Simulation summary

## monolayer MoTe2 on Ag(110)
r2SCAN+rVV10 results
rigid work of separation: 0.788 J/m²
interlayer distance: 2.65 Å
contact work function: 4.13 eV

## AuAl₂ (111)/SnO monolayer junction
r2SCAN+rVV10 results
remark: the sheet didn't stay whole
rigid work of separation: 0.916 J/m²
interlayer distance: 2.59 Å
contact work function: 4.47 eV

## Pd (111)/TiS₃ monolayer junction
r2SCAN+rVV10 results
remark: the sheet didn't stay whole
rigid work of separation: 1.93 J/m²
interlayer distance: 2.15 Å
contact work function: 5.31 eV
ΔE_vac on adding the sheet: -0.171 eV

## Co (0001)/WSSe monolayer (S side down) junction
r2SCAN+rVV10 results
rigid work of separation: 1.120 J/m²
interlayer distance: 2.265 Å
contact work function: 5.136 eV
ΔE_vac on adding the sheet: -1.228 eV

## 1T-TaSe₂/ZrS₃ monolayer junction
r2SCAN+rVV10 results
rigid work of separation: 0.276 J/m²
interlayer distance: 3.37 Å
contact work function: 4.83 eV

## Pt (100)/PtSe₂ monolayer junction
r2SCAN+rVV10 results
rigid work of separation: 1.77 J/m²
interlayer distance: 2.20 Å
contact work function: 5.80 eV
ΔE_vac on adding the sheet: -0.710 eV

## Pt (111)/ZrS₃ monolayer junction
r2SCAN+rVV10 results
rigid work of separation: 1.073 J/m²
interlayer distance: 2.416 Å
contact work function: 5.851 eV
ΔE_vac on adding the sheet: -1.010 eV

## Pt (111)/α-In₂Se₃ monolayer (tetrahedral In down) junction
r2SCAN+rVV10 results
rigid work of separation: 0.943 J/m²
interlayer distance: 2.396 Å
contact work function: 5.844 eV
ΔE_vac on adding the sheet: 0.131 eV

## monolayer GaS on NiTe2
r2SCAN+rVV10 results
rigid work of separation: 0.235 J/m²
interlayer distance: 3.56 Å
contact work function: 4.65 eV
ΔE_vac on adding the sheet: -0.128 eV

## TaS₂/PtTe₂ monolayer junction
r2SCAN+rVV10 results
rigid work of separation: 0.360 J/m²
interlayer distance: 3.23 Å
contact work function: 6.14 eV
ΔE_vac on adding the sheet: -1.20 eV

## NiAl (110)/InSe monolayer junction
r2SCAN+rVV10 results
rigid work of separation: 0.380 J/m²
interlayer distance: 3.055 Å
contact work function: 4.865 eV
ΔE_vac on adding the sheet: -0.253 eV

## PtTe₂/BiOCl monolayer junction
r2SCAN+rVV10 results
rigid work of separation: 0.218 J/m²
interlayer distance: 3.41 Å
contact work function: 4.39 eV
ΔE_vac on adding the sheet: 0.111 eV

## Ti (0001)/MoS₂ monolayer junction
r2SCAN+rVV10 results
rigid work of separation: 2.446 J/m²
interlayer distance: 2.09 Å
contact work function: 4.656 eV
ΔE_vac on adding the sheet: 0.290 eV

## Zr (101̄0)/MoSe₂ monolayer junction
r2SCAN+rVV10 results
remark: the sheet didn't stay whole
rigid work of separation: 2.54 J/m²
interlayer distance: 2.13 Å
contact work function: 3.85 eV
ΔE_vac on adding the sheet: 0.732 eV

## Al (111)/GaS monolayer junction
r2SCAN+rVV10 results
rigid work of separation: 0.293 J/m²
interlayer distance: 3.45 Å
contact work function: 4.14 eV
ΔE_vac on adding the sheet: 0.0387 eV

## VTe₂/PtTe₂ monolayer junction
r2SCAN+rVV10 results
rigid work of separation: 0.299 J/m²
interlayer distance: 3.541 Å
contact work function: 4.827 eV
ΔE_vac on adding the sheet: -0.242 eV